Computed values

formula	symmetry	theory	result
HgZnSSe	P3m1	Stillinger-Weber (force field)	unit cell volume 286.2 Å³; number of atoms in the cell 12; volume per atom 23.85 Å³
PtRhTa	#194	revTPSS	unit cell volume (6 atoms) 92.21 Å³
BiGaS2Te	#44	DFT-PBEsol	unit cell volume (Z = 4) 616.2 Å³
TiNiSb	F-43m	r2SCAN0	unit cell volume (12 atoms) 208.7 Å³
Au7Rb4Sn2	#166	PET-OMat-S (machine-learned potential)	unit cell volume (hexagonal axes, Z = 3) 1241 Å³; volume per atom 31.83 Å³
B2Rh3Y	#191	MS2	unit cell volume 78.24 Å³; number of atoms in the cell 6
CuLi2Si2	#141	DFT-PBEsol	unit cell volume 271.0 Å³; number of atoms in the cell 20; volume per atom 13.55 Å³
Cd2MgS6Zn3	#156	DFT (r2SCAN)	unit cell volume (12 atoms) 263.2 Å³; volume per atom 21.93 Å³
HfIr9Nb2	#164	AM05	unit cell volume (Z = 1) 176.6 Å³
MnP-type PW	#62	HISS	unit cell volume (Z = 4) 113.5 Å³
CaMgTe2	#123	r2SCAN-L	unit cell volume 117.0 Å³; number of formula units Z 1; volume per atom 29.25 Å³
In2AgP	Cmcm	DFT (LDA)	unit cell volume 330.8 Å³; number of atoms in the cell 16; volume per atom 20.67 Å³
IKPbSe	#160	DFT-PBEsol	unit cell volume (hexagonal axes, 12 atoms) 416.9 Å³; volume per atom 34.74 Å³
C2CdFeO6	#148	DFT (r2SCAN)	unit cell volume (hexagonal axes, 30 atoms) 315.2 Å³
HfAlGa2	P4/mmm	MACE-MPA-0 (machine-learned potential)	unit cell volume (Z = 1) 67.74 Å³
Al2LaScSi2	#164	PET-OMAD-S (machine-learned potential)	unit cell volume (6 atoms) 118.8 Å³; volume per atom 19.79 Å³
Sc7InN8	R-3m	DFT-PBE	unit cell volume (hexagonal axes) 562.6 Å³; number of atoms in the cell 48
HfN6Ta3	#11	DFT (r2SCAN)	unit cell volume 217.6 Å³; number of formula units Z 2
Al2NbPt	#65	hybrid DFT (HSE06)	unit cell volume 123.7 Å³; number of formula units Z 2
Mg6NSb2	#225	LAK	unit cell volume 699.3 Å³; number of formula units Z 4
Na2CdSiO4	I-4	DFT (r2SCAN)	unit cell volume (Z = 2) 218.7 Å³
K2PdTe2	#36	DFT (r2SCAN)	unit cell volume (Z = 4) 675.1 Å³
AlO5WY	#55	DFT (r2SCAN)	unit cell volume (Z = 4) 363.5 Å³
Br2NbO	#12	MACE-MPA-0+D3(BJ) (machine-learned potential)	unit cell volume (16 atoms) 362.4 Å³